Computed values

compound & symmetry & case & theory & wire-grid extinction ratio at 365 nm [dB] & wire-grid transmittance at 365 nm [%] \\
\hline
Ba$_3$Cu$_2$O$_5$ & Immm & - & Meep, on r²SCAN with the gap of HSE06 & 12.0 & 65 \\
AlN$_3$Y$_4$ & P6$_3$/mmc & - & Meep, on r²SCAN & 12.5 & 68 \\
Zr6Os2Ir & I4/mmm & - & Meep, on r²SCAN & 37.0 & 65 \\
half-Heusler MgPdSb & F-43m & gap: HSE06, wavelength: 365, period: 100, width: 30, height: 200 & Meep, on r²SCAN & 51.4 & 55 \\
Re4IrAl2 & I4/mmm & - & Meep, on r²SCAN & 43.5 & 62 \\
Mg$_3$Te$_4$Zn & P$\bar{4}$3m & gap: G0W0, wavelength: 365, period: 100, width: 30, height: 150 & Meep, on r²SCAN+rVV10 with the gap of G0W0 from r²SCAN & 0.8 & 96 \\
As$_4$Pr$_5$S & I4/m & - & Meep, on r²SCAN & 22.3 & 68 \\